DFT results

formula, space group, functional, result
Ga2CuIr4Sc, P4/mmm, r²SCAN, Im ε_inter at ħω = 0.5 eV 29; Im ε_inter at ħω = 0.75 eV 20; Im ε_inter at ħω = 1 eV 19; Im ε_inter at ħω = 1.25 eV 15; Im ε_inter at ħω = 1.5 eV 16; Im ε_inter at ħω = 2 eV 19
Ti3Pd4, R-3, r²SCAN, Im ε_inter at ħω = 0.5 eV 89; Im ε_inter at ħω = 0.75 eV 51; Im ε_inter at ħω = 1 eV 42; Im ε_inter at ħω = 1.25 eV 30; Im ε_inter at ħω = 1.5 eV 24; Im ε_inter at ħω = 2 eV 19
InPd2Mg2, Immm, r²SCAN, Im ε_inter at ħω = 0.5 eV 66; Im ε_inter at ħω = 0.75 eV 39; Im ε_inter at ħω = 1 eV 15; Im ε_inter at ħω = 1.25 eV 10; Im ε_inter at ħω = 1.5 eV 8.6; Im ε_inter at ħω = 2 eV 6.2
Pt3Ca, R-3m, r²SCAN, Im ε_inter at ħω = 3 eV 10; Im ε_inter at ħω = 5 eV 5.4
AlGa3Mg3, C2/m, r²SCAN, Im ε_inter at ħω = 3 eV 17; Im ε_inter at ħω = 5 eV 3.0
CuSrBaGe3, Fmmm, r²SCAN, Im ε_inter at ħω = 0.5 eV 18; Im ε_inter at ħω = 0.75 eV 19; Im ε_inter at ħω = 1 eV 13; Im ε_inter at ħω = 1.25 eV 14; Im ε_inter at ħω = 1.5 eV 14; Im ε_inter at ħω = 2 eV 15
Ga4Ni2La3, C2/m, r²SCAN, Im ε_inter at ħω = 3 eV 14; Im ε_inter at ħω = 5 eV 7.5
TiCeGe, P4/nmm, r²SCAN, Im ε_inter at ħω = 0.5 eV 26; Im ε_inter at ħω = 0.75 eV 25; Im ε_inter at ħω = 1 eV 22; Im ε_inter at ħω = 1.25 eV 17; Im ε_inter at ħω = 1.5 eV 17; Im ε_inter at ħω = 2 eV 19
ZnCuLaSi2, I-4m2, r²SCAN, Im ε_inter at ħω = 0.5 eV 32; Im ε_inter at ħω = 0.75 eV 25; Im ε_inter at ħω = 1 eV 29; Im ε_inter at ħω = 1.25 eV 26; Im ε_inter at ħω = 1.5 eV 22; Im ε_inter at ħω = 2 eV 20
ScIrSi, P-62m, r²SCAN, Im ε_inter at ħω = 3 eV 14; Im ε_inter at ħω = 5 eV 9.5
In3IrLa3Si2, P-62m, r²SCAN, Im ε_inter at ħω = 0.5 eV 12; Im ε_inter at ħω = 0.75 eV 9.2; Im ε_inter at ħω = 1 eV 16; Im ε_inter at ħω = 1.25 eV 21; Im ε_inter at ħω = 1.5 eV 30; Im ε_inter at ħω = 2 eV 23
InCd2Ba6, Fmmm, r²SCAN, Im ε_inter at ħω = 3 eV 4.7; Im ε_inter at ħω = 5 eV 2.4
Al2Au6Pd, C2/m, r²SCAN, Im ε_inter at ħω = 0.5 eV 125; Im ε_inter at ħω = 0.75 eV 52; Im ε_inter at ħω = 1 eV 28; Im ε_inter at ħω = 1.25 eV 20; Im ε_inter at ħω = 1.5 eV 16; Im ε_inter at ħω = 2 eV 9.8
rock-salt SnAs, Fm-3m, r²SCAN, Im ε_inter at ħω = 0.5 eV 0.00; Im ε_inter at ħω = 0.75 eV 0.00; Im ε_inter at ħω = 1 eV 0.33; Im ε_inter at ħω = 1.25 eV 4.0; Im ε_inter at ħω = 1.5 eV 30; Im ε_inter at ħω = 2 eV 52
YPdCu, C2/m, r²SCAN, Im ε_inter at ħω = 3 eV 12; Im ε_inter at ħω = 5 eV 6.1
NiYP2, I-4m2, r²SCAN, Im ε_inter at ħω = 3 eV 11; Im ε_inter at ħω = 5 eV 8.5
BiMgBaSb, I4/mmm, r²SCAN+rVV10, Im ε_inter at ħω = 0.5 eV 6.5; Im ε_inter at ħω = 0.75 eV 8.4; Im ε_inter at ħω = 1 eV 3.4; Im ε_inter at ħω = 1.25 eV 2.2; Im ε_inter at ħω = 1.5 eV 2.3; Im ε_inter at ħω = 2 eV 3.2
Au2Hf, I4/mmm, r²SCAN, Im ε_inter at ħω = 0.5 eV 27; Im ε_inter at ħω = 0.75 eV 22; Im ε_inter at ħω = 1 eV 23; Im ε_inter at ħω = 1.25 eV 22; Im ε_inter at ħω = 1.5 eV 19; Im ε_inter at ħω = 2 eV 14
ZnMg4Ca, Pmma, r²SCAN, Im ε_inter at ħω = 0.5 eV 55; Im ε_inter at ħω = 0.75 eV 33; Im ε_inter at ħω = 1 eV 46; Im ε_inter at ħω = 1.25 eV 51; Im ε_inter at ħω = 1.5 eV 39; Im ε_inter at ħω = 2 eV 16
Bi2CdSr, I4/mmm, r²SCAN+rVV10, Im ε_inter at ħω = 0.5 eV 8.7; Im ε_inter at ħω = 0.75 eV 8.7; Im ε_inter at ħω = 1 eV 5.7; Im ε_inter at ħω = 1.25 eV 5.2; Im ε_inter at ħω = 1.5 eV 6.0; Im ε_inter at ħω = 2 eV 13
CuLaAs2, Fmm2, r²SCAN, Im ε_inter at ħω = 0.5 eV 5.4; Im ε_inter at ħω = 0.75 eV 9.7; Im ε_inter at ħω = 1 eV 13; Im ε_inter at ħω = 1.25 eV 9.2; Im ε_inter at ħω = 1.5 eV 11; Im ε_inter at ħω = 2 eV 14
In4Mg6Sr, P-6m2, r²SCAN, Im ε_inter at ħω = 0.5 eV 83; Im ε_inter at ħω = 0.75 eV 67; Im ε_inter at ħω = 1 eV 44; Im ε_inter at ħω = 1.25 eV 34; Im ε_inter at ħω = 1.5 eV 31; Im ε_inter at ħω = 2 eV 35
Bi2PbTlCs, I-4m2, r²SCAN+rVV10, Im ε_inter at ħω = 3 eV 15; Im ε_inter at ħω = 5 eV 4.6
Nb15Ru, Pm-3m, r²SCAN, Im ε_inter at ħω = 3 eV 18; Im ε_inter at ħω = 5 eV 18
In7Ni4Ca3, C2/m, r²SCAN, Im ε_inter at ħω = 0.5 eV 94; Im ε_inter at ħω = 0.75 eV 59; Im ε_inter at ħω = 1 eV 42; Im ε_inter at ħω = 1.25 eV 31; Im ε_inter at ħω = 1.5 eV 25; Im ε_inter at ħω = 2 eV 17
NiSn, P6/mmm, r²SCAN, Im ε_inter at ħω = 3 eV 11; Im ε_inter at ħω = 5 eV 10
Pt2NbTi5, P-4m2, r²SCAN, Im ε_inter at ħω = 3 eV 10; Im ε_inter at ħω = 5 eV 12
CuYCaSi3, Fmmm, r²SCAN, Im ε_inter at ħω = 0.5 eV 12; Im ε_inter at ħω = 0.75 eV 12; Im ε_inter at ħω = 1 eV 18; Im ε_inter at ħω = 1.25 eV 12; Im ε_inter at ħω = 1.5 eV 15; Im ε_inter at ħω = 2 eV 17
Ga2Pd8Ge, Immm, r²SCAN, Im ε_inter at ħω = 3 eV 10; Im ε_inter at ħω = 5 eV 5.9
Ti5ZrC6, C2/m, r²SCAN, Im ε_inter at ħω = 0.5 eV 34; Im ε_inter at ħω = 0.75 eV 32; Im ε_inter at ħω = 1 eV 26; Im ε_inter at ħω = 1.25 eV 21; Im ε_inter at ħω = 1.5 eV 19; Im ε_inter at ħω = 2 eV 17
AgPtMgY, F-43m, r²SCAN, Im ε_inter at ħω = 0.5 eV 55; Im ε_inter at ħω = 0.75 eV 56; Im ε_inter at ħω = 1 eV 18; Im ε_inter at ħω = 1.25 eV 9.6; Im ε_inter at ħω = 1.5 eV 6.9; Im ε_inter at ħω = 2 eV 5.7
BaSr2Pd2, Cmc21, r²SCAN+rVV10, Im ε_inter at ħω = 0.5 eV 33; Im ε_inter at ħω = 0.75 eV 44; Im ε_inter at ħω = 1 eV 29; Im ε_inter at ħω = 1.25 eV 19; Im ε_inter at ħω = 1.5 eV 16; Im ε_inter at ħω = 2 eV 9.6